BaZnOTe [P6₃mc] was studied in MACE-MPA-0+D3(BJ) (machine-learned potential) (remark: without LO-TO splitting), where its top zone-centre optical mode equals 570 cm⁻¹.
A two-dimensional crystal of B₂NSb was studied in DFT (LDA) (remark: without LO-TO splitting), where its top zone-centre optical mode equals 1147 cm⁻¹.